DFT results

Calculations on NaErF4 (sodium erbium fluoride) (#141) with PBE0 yield an E_form of -3.89 eV atom⁻¹.